Simulation summary

Nb2Ru5GaSi2 (P4/mbm, no. 127) was studied in r²SCAN, where its E above hull equals 84 meV atom⁻¹, its cohesive energy of the solid equals 6.17 eV per atom, its electronic density of states at the Fermi level N(EF) equals 0.29 per eV per atom, its γ_bare equals 6.9 mJ/(mol K²) and its density equals 9.47 g cm⁻³.
Within r²SCAN, LaCuGeF (P4/nmm, no. 129) is found to have an E above hull of 61 meV atom⁻¹, a cohesive energy of the solid of 5.03 eV per atom, an electronic density of states at the Fermi level N(EF) of 0.35 per eV per atom, a γ_bare of 3.32 mJ/(mol K²) and a density of 6.91 g cm⁻³.
Within r2SCAN+rVV10, Ta4MoSe9S (R3m, no. 160) is found to have an E above hull of 12 meV atom⁻¹, a cohesive energy of the solid of 5.37 eV per atom, an electronic density of states at the Fermi level N(EF) of 0.40 per eV per atom, a γ_bare of 14.1 mJ/(mol K²), a density of 7.98 g cm⁻³ and an energy of formation including the spin-orbit interaction of -0.918 eV per atom.
Within r²SCAN, La2Pd4SbAs3 (P-4m2, no. 115) is found to have an E above hull of 47 meV atom⁻¹, a cohesive energy of the solid of 4.51 eV per atom, an electronic density of states at the Fermi level N(EF) of 0.45 per eV per atom, a γ_bare of 10.6 mJ/(mol K²), a density of 8.49 g cm⁻³ and an energy of formation including the spin-orbit interaction of -0.962 eV per atom.
Zn5Ga (Amm2, no. 38) was studied in r²SCAN, where its E above hull equals 51 meV atom⁻¹, its cohesive energy of the solid equals 1.65 eV per atom, its electronic density of states at the Fermi level N(EF) equals 0.24 per eV per atom, its γ_bare equals 3.36 mJ/(mol K²) and its density equals 7.22 g cm⁻³.
Within r²SCAN, SrZn2Sn2 (C2/m) is found to have an E above hull of 7 meV atom⁻¹, a cohesive energy of the solid of 2.65 eV per atom, an electronic density of states at the Fermi level N(EF) of 0.08 per eV per atom, a γ_bare of 0.90 mJ/(mol K²), a density of 6.17 g cm⁻³ and an energy of formation including the spin-orbit interaction of -0.394 eV per atom.
ScFeRu4Ga2 (P4/mmm) was studied in r²SCAN, where its E above hull equals 0.0 meV atom⁻¹, its cohesive energy of the solid equals 5.33 eV per atom, its electronic density of states at the Fermi level N(EF) equals 0.75 per eV per atom, its γ_bare equals 14.24 mJ/(mol K²) and its density equals 9.59 g cm⁻³.
Pd8In (I4/mmm, no. 139) was studied in r²SCAN, where its E above hull equals 0.0 meV atom⁻¹, its cohesive energy of the solid equals 4.14 eV per atom, its electronic density of states at the Fermi level N(EF) equals 1.20 per eV per atom, its γ_bare equals 25.38 mJ/(mol K²) and its density equals 11.61 g cm⁻³.
TiNiAs (Pnma, no. 62) was studied in r²SCAN, where its E above hull equals 0.0 meV atom⁻¹, its cohesive energy of the solid equals 4.89 eV per atom, its electronic density of states at the Fermi level N(EF) equals 0.65 per eV per atom, its γ_bare equals 4.62 mJ/(mol K²) and its density equals 7.38 g cm⁻³.
Within r²SCAN, Au8GeSb2 (C2/m, no. 12) is found to have an E above hull of 91 meV atom⁻¹, a cohesive energy of the solid of 3.23 eV per atom, an electronic density of states at the Fermi level N(EF) of 0.30 per eV per atom, a γ_bare of 7.7 mJ/(mol K²), a density of 14.21 g cm⁻³ and an energy of formation including the spin-orbit interaction of 0.074 eV per atom.
HfTi6Sn (Amm2, no. 38) was studied in r²SCAN, where its E above hull equals 74 meV atom⁻¹, its cohesive energy of the solid equals 4.82 eV per atom, its electronic density of states at the Fermi level N(EF) equals 0.75 per eV per atom, its γ_bare equals 14.08 mJ/(mol K²), its density equals 6.57 g cm⁻³ and its energy of formation including the spin-orbit interaction equals -0.106 eV per atom.
CaZnAl2 (Cmcm, no. 63) was studied in r²SCAN, where its E above hull equals 40 meV atom⁻¹, its cohesive energy of the solid equals 2.99 eV per atom, its electronic density of states at the Fermi level N(EF) equals 0.30 per eV per atom, its γ_bare equals 2.80 mJ/(mol K²) and its density equals 3.26 g cm⁻³.
Cr4GaGeN2 (P-6m2, no. 187) was studied in r²SCAN, where its E above hull equals 65 meV atom⁻¹, its cohesive energy of the solid equals 4.19 eV per atom, its electronic density of states at the Fermi level N(EF) equals 0.53 per eV per atom, its γ_bare equals 9.92 mJ/(mol K²) and its density equals 6.70 g cm⁻³.
Within r²SCAN, NiIr3 (Cmmm) is found to have an E above hull of 51 meV atom⁻¹, a cohesive energy of the solid of 6.47 eV per atom, an electronic density of states at the Fermi level N(EF) of 0.92 per eV per atom, a γ_bare of 8.64 mJ/(mol K²), a density of 19.42 g cm⁻³ and an energy of formation including the spin-orbit interaction of 0.029 eV per atom.
Within r²SCAN, Sc4AsSe3 (Cmmm, no. 65) is found to have an E above hull of 9 meV atom⁻¹, a cohesive energy of the solid of 5.11 eV per atom, an electronic density of states at the Fermi level N(EF) of 0.52 per eV per atom, a γ_bare of 9.76 mJ/(mol K²) and a density of 4.98 g cm⁻³.
LaYCu2Ge2 (P-3m1, no. 164) was studied in r²SCAN, where its E above hull equals 0.0 meV atom⁻¹, its cohesive energy of the solid equals 4.69 eV per atom, its electronic density of states at the Fermi level N(EF) equals 0.25 per eV per atom, its γ_bare equals 3.48 mJ/(mol K²) and its density equals 6.75 g cm⁻³.
Within r²SCAN, SrCaAuSn (F-43m, no. 216) is found to have an E above hull of 107 meV atom⁻¹, a cohesive energy of the solid of 3.36 eV per atom, an electronic density of states at the Fermi level N(EF) of 0.55 per eV per atom, a γ_bare of 5.20 mJ/(mol K²), a density of 6.52 g cm⁻³ and an energy of formation including the spin-orbit interaction of -0.708 eV per atom.
Y2PtAl8 (P4/mmm, no. 123) was studied in r²SCAN, where its E above hull equals 42 meV atom⁻¹, its cohesive energy of the solid equals 4.47 eV per atom, its electronic density of states at the Fermi level N(EF) equals 0.27 per eV per atom, its γ_bare equals 7.0 mJ/(mol K²), its density equals 4.78 g cm⁻³ and its energy of formation including the spin-orbit interaction equals -0.592 eV per atom.
Rh5Zn4Si (P4/mmm, no. 123) was studied in r²SCAN, where its E above hull equals 49 meV atom⁻¹, its cohesive energy of the solid equals 4.35 eV per atom, its electronic density of states at the Fermi level N(EF) equals 0.31 per eV per atom, its γ_bare equals 7.2 mJ/(mol K²) and its density equals 10.18 g cm⁻³.
Within r²SCAN, LaPd4In2Ga (R-3m, no. 166) is found to have an E above hull of 83 meV atom⁻¹, a cohesive energy of the solid of 4.18 eV per atom, an electronic density of states at the Fermi level N(EF) of 0.48 per eV per atom, a γ_bare of 9.12 mJ/(mol K²) and a density of 9.21 g cm⁻³.
Within r²SCAN, Fe2RhO (P3m1, no. 156) is found to have an E above hull of 229 meV atom⁻¹, a cohesive energy of the solid of 5.02 eV per atom, an electronic density of states at the Fermi level N(EF) of 0.68 per eV per atom, a γ_bare of 6.44 mJ/(mol K²) and a density of 7.86 g cm⁻³.
Within r²SCAN, Mg2Ir2B (Immm, no. 71) is found to have an E above hull of 0.0 meV atom⁻¹, a cohesive energy of the solid of 5.34 eV per atom, an electronic density of states at the Fermi level N(EF) of 0.22 per eV per atom, a γ_bare of 2.55 mJ/(mol K²), a density of 10.2 g cm⁻³ and an energy of formation including the spin-orbit interaction of -0.550 eV per atom.
Y2ZnGa5 (I4mm, no. 107) was studied in r²SCAN, where its E above hull equals 89 meV atom⁻¹, its cohesive energy of the solid equals 3.50 eV per atom, its electronic density of states at the Fermi level N(EF) equals 0.29 per eV per atom, its γ_bare equals 5.36 mJ/(mol K²) and its density equals 6.48 g cm⁻³.
Within r²SCAN, Hf2In (I4/mmm) is found to have an E above hull of 0.0 meV atom⁻¹, a cohesive energy of the solid of 5.26 eV per atom, an electronic density of states at the Fermi level N(EF) of 0.90 per eV per atom, a γ_bare of 6.39 mJ/(mol K²), a density of 11.89 g cm⁻³ and an energy of formation including the spin-orbit interaction of -0.222 eV per atom.